DFT results

crystal & space group & case & method & 50% quantile of the κ$_{L}$-weighted phonon frequency distribution [cm⁻¹] & 90% quantile of the κ$_{L}$-weighted phonon frequency distribution [cm⁻¹] \\
\hline
MgZnGeO4 & P4122 & at 300 K & r²SCAN & 74 & 131 \\
KMgBi & P4/nmm, #129 & at 300 K & r2SCAN+rVV10 & 36 & 77 \\
La2ZrSe5 & Pnma & at 600 K & r2SCAN+rVV10 & 42 & 122 \\
GaSiSe & R$\bar{3}$m, #166 & at 300 K & r2SCAN+rVV10 & 63 & 160 \\
Mg$_{2}$PdO$_{4}$ & Imma, #74 & at 300 K & r²SCAN & 83 & 200 \\
half-Heusler TaRhSn & - & at 600 K & r²SCAN & 71 & 151 \\
CuCo$_{4}$InSe$_{8}$ & F$\bar{4}$3m, #216 & at 600 K & r²SCAN & 45 & 110 \\
CaMgSnO$_{4}$ & Imma, #74 & at 300 K & r²SCAN & 72 & 205 \\
calcium metaniobate & C2/m, #12 & at 600 K & r²SCAN & 79 & 451 \\
14H-silicon carbide & - & at 300 K & r²SCAN & 185 & 360 \\
LiSrBO$_{3}$ & P2$_{1}$/c, #14 & at 600 K & r²SCAN & 61 & 127 \\
SrTe2 & I4/mcm & at 300 K & r2SCAN+rVV10 & 42 & 83 \\